Computed values

WFeIr₂ [P4/mmm, No. 123], with the lattice vectors of NbFeIr₂ / DFT (LDA) / magnetization M 0.0 μ_B/atom